Computed values

| Formula | Space group | System | Functional | Remark | Result | lab value |
|---|---|---|---|---|---|---|
| C9H5ClN2OS | #2 | - | r2SCAN+rVV10 shifted to the HSE06 gap | - | optical absorption edge at 1 μm⁻¹ (direct transitions only) 4.27 eV; theoretical absorption onset energy minus bandgap 0.00 eV; optical absorption edge at 10 μm⁻¹ (direct transitions only) 4.29 eV; linear absorption coefficient (direct transitions, 589 nm) 0.00 per μm; maximum theoretical PV efficiency for a 0.5-micrometer-thick absorber (direct absorption only) 0.0 % | - |
| Ni3Mo2O8(TeO3) | #12 | at 600 kelvin | r2SCAN+U | - | ω at 50% κph accumulation (100 nm grains) 62 cm-1; ω at 90% κph accumulation (100 nm grains) 167 cm-1 | - |
| Sr7Ir4O15 | #4 | - | r2SCAN | - | convex hull distance ΔE_hull 0.0 meV/atom; cohesive energy (E_coh) 5.35 eV per atom; ρ 7.45 g/cm3; formation energy with SOC -2.149 eV per atom | - |
| GaAs–In0.5Al0.5P heterointerface grown on GaAs(110) | - | - | HSE06 + spin-orbit coupling | - | barrier height for holes going from the first layer to the second layer 0.750 eV; theoretical band gap Eg of the first layer 1.304 eV; theoretical band gap Eg of the second layer 2.168 eV | the interface of GaAs with In0.5Al0.5P: valence band offset = 0.62 eV (GaAs's edge is the higher) |
| Ni2Fe3P6TeO24 | #146 | - | r2SCAN+U and HSE06 | - | highest infrared-active longitudinal optical mode frequency 1284 cm-1 | - |
| Re3S4Se2 | #156 | - | r2SCAN+D3(BJ) | - | volume 19.5 Å³/atom | - |
| bcc tin | #229 | - | r2SCAN | - | number of 5s electrons per tin atom in filled states 1.7; occupied Sn 5s band center relative to the Fermi level -6.52 eV; number of 5p electrons per tin atom in filled states 2.3; occupied Sn 5p band center relative to the Fermi level -3.30 eV | - |
| largely disordered Pd3Ca on amorphous Al2O3 with 7 O/nm² between them | - | - | r2SCAN with HSE06 band edges | a learned potential made the glass; doubtful | p-type SBH 3.362 eV | - |
| RbK2HgF6 | P21/c | - | HSE06 | - | theoretical band-gap energy 1.64 eV | - |
| Sc9Al3O2 | #164 | - | rMS-RPBEl | doubtful: the average over energy may be far from the value at the Fermi level itself, and can even change the other way | average DOS within approximately ±0.4 eV of the Fermi level 0.853 states/eV per atom | - |
| C5H9NO2PbS | #4 | - | r2SCAN+rVV10 | - | number of 6p electrons per lead atom in filled states 1.2; band center ε_6p − E_VBM of occupied Pb states -2.53 eV; number of 2p electrons per carbon atom in filled states 2.6; band center ε_2p − E_VBM of occupied C states -5.24 eV; number of 2p electrons per oxygen atom in filled states 4.7; band center ε_2p − E_VBM of occupied O states -3.72 eV | - |
| Sr4Hf3Si(BO3)8 | #148 | - | r2SCAN | - | static dielectric constant κ 11.4 | - |
| hexagonal Nb4AlC3(0001)/cubic MnSe(100) junction | - | - | r2SCAN+rVV10 | this method failed a lab check: work of separation | work of separation per unit area 2.23 J m-2 | - |
| alpha-quartz silica | - | - | PET-OMAD-S (machine-learned potential) | - | Hill shear modulus 40.87 GPa; Hill Young's modulus EH 87.55 GPa; single-crystal elastic constant C11 79.69 GPa; single-crystal elastic constant C12 6.72 GPa; single-crystal elastic constant C13 10.69 GPa; single-crystal elastic constant C33 91.72 GPa | shear modulus = 45 GPa (quartz, isotropic polycrystalline average), Young's modulus = 76 GPa (quartz, single crystal, whisker, tensile along whisker axis), C11 = 86.05 GPa (α-quartz, single crystal, 298 K), C12 = 6.99 GPa (α-quartz, single crystal, 298 K), C13 = 11.91 GPa (quartz, trigonal, single crystal, 298 K), C33 = 107.2 GPa (quartz, single crystal, 293 K) |
| Sr2Pd4AuAs3 | #115 | - | r2SCAN | - | electric field gradient (EFG) Vzz at strontium nuclei 0.37 ×10²¹ V/m²; (Vxx − Vyy)/Vzz at the Sr site 0.55; absolute value of eQV_zz/h at the strontium nucleus 2.76 MHz; highest ν_NQR(Sr) 0.448 MHz | - |
| KNa2Au3P2 | R-3m | - | r2SCAN | - | lowest optical-branch frequency at the BZ center (negative for an imaginary mode) 27.58 cm-1 | - |
| CsHgF4 | #15 | - | r2SCAN | - | electric field gradient (EFG) Vzz at cesium nuclei 4.26 ×10²¹ V/m²; (Vxx − Vyy)/Vzz at the Cs site 0.82; absolute value of eQV_zz/h at the cesium nucleus 0.353 MHz; highest ν_NQR(Cs) 0.070 MHz | - |
| aluminum monotelluride | #194 | - | r2SCAN+rVV10 | - | ρ 4.09 g/cm3; cohesive energy (E_coh) 3.56 eV per atom | - |
| K2Mn3Te4 | #72 | - | HSE06 | - | theoretical Eg (direct) 2.69 eV; theoretical Eg^SOC 2.54 eV | - |
| Ca2Pd2Sb | C2/c | - | r2SCAN | - | modulus of rigidity (G) 26.3 GPa; Young's modulus 70.1 GPa; Poisson's ratio σ 0.33; ρ 6.12 g/cm3; bulk modulus −V(∂P/∂V) 69.2 GPa; universal anisotropy index A^U 0.52 | - |
| chalcopyrite lithium thioindate (111) | - | - | r2SCAN+rVV10 | - | surface energy per unit area 0.78 J m-2 | - |
| La4RhSe2S | P2/m | - | r2SCAN+rVV10 | metallic, and in good metals electrons carry most of the heat | B/G 2.30; longitudinal sound velocity 4.14 km s⁻¹; shear sound velocity 2.17 km s⁻¹; average sound velocity 2.43 km s⁻¹; ΘD 240 K; minimum phonon thermal conductivity 0.52 W/m·K | - |
| TlCr(SO4)2 | #12 | - | r2SCAN+U | - | net magnetic moment μ 0.00 μB/atom | - |
| Zr3SiP | #63 | - | PET-MAD-S 1.6 (machine-learned potential) | doubtful: it relaxed to a cell whose proportions differ from the given one's by over 8% | volume 20.0 Å³/atom | - |